DFT (r2SCAN) run on Y6GaAs2Se3 (C2/m, no. 12) finished: calculated bandgap energy = 0.00 eV
GW (G0W0@r2SCAN) run on CdPtF6 (R-3) finished: calculated minimum direct energy gap = 5.91 eV, renormalisation factor Z at the valence-band maximum = 0.78, Z factor at the conduction band edge = 0.80, calculated band gap in the presence of spin-orbit coupling = 5.70 eV, calculated smallest same-k valence-to-conduction gap with SOC = 5.77 eV
r2SCAN+rVV10 run on Ba4SiGeO4Se4 (Pm) finished: heat of formation = -2.34 eV atom⁻¹
r2SCAN+U+rVV10 and HSE06 run on nchwaningite (Mn2SiO3(OH)2·H2O) finished: longitudinal piezoelectric e constant maximised over direction = 0.43 C m⁻², max. longitudinal piezo coefficient d = 2.8 pC/N, highest shear-mode piezoelectric charge coefficient = 5.0 pC/N, magnitude of the piezoelectric charge constant under hydrostatic pressure = 4.0 pC/N, maximum longitudinal piezoelectric voltage coefficient = 39.8 mV m/N, maximum k_t² = 1.6 %
DFT (r2SCAN) run on GeSiO4 (P3_121, no. 152) finished: V/N = 13.0 Å^3/atom
DFT (r2SCAN) run on Tl2Pb7 (P-31m, no. 162) finished: width of the hyperbolic frequency range = 0.00 eV, average interband ε₂ between 800 and 2500 nm = 35
r2SCAN+U run on LaV0.5Sc0.5O3 (Pnma), random alloy finished: ⟨d_NN(V–O)⟩ = 2.03 Å, ⟨d_NN(Sc–O)⟩ = 2.09 Å
DFT (r2SCAN) run on Ba3Sc2NpO9 (P-3m1, no. 164) finished: calculated minimum direct energy gap = 2.31 eV, calculated band gap in the presence of spin-orbit coupling = 1.93 eV
DFT (r2SCAN) run on ScZrS3 (P2_1/m, no. 11) finished: heat of formation = -1.96 eV atom⁻¹
DFT (r2SCAN) run on CaZn7Al5 (Imm2) finished: calculated bandgap energy = 0.00 eV
r2SCAN+rVV10 run on Ag3InGa2Se6 (I-4) finished: highest lattice vibrational frequency = 260 cm^-1, highest long-wavelength LO phonon frequency ω_LO = 260 cm^-1, centroid of the phonon DOS = 134 cm^-1, Θ_D from the first moment of the phonon DOS = 258 K, widest phononic band gap = 9 cm^-1, vibrational zero-point energy = 25.0 meV/atom
r2SCAN+rVV10 run on Sc2Au3P4 (P-1, no. 2) finished: V/N = 19.5 Å^3/atom
DFT (r2SCAN) run on LiMnSc4S8 (Cm) finished: μ_0M_s = 0.16 T
HSE06+D3 run on C6H8N10O10 (P-1, no. 2), pressure: 1.5 GPa finished: calculated bandgap energy = 3.44 eV
DFT (r2SCAN) run on Zr2N2Te(0001) surface (P6_3/mmc, no. 194) finished: surface energy σ = 0.69 J m⁻²
DFT (r2SCAN) run on Ag2Au4Zn5 (P2/m, no. 10) finished: density of states at the Fermi level with spin-orbit coupling = 0.25 per eV per atom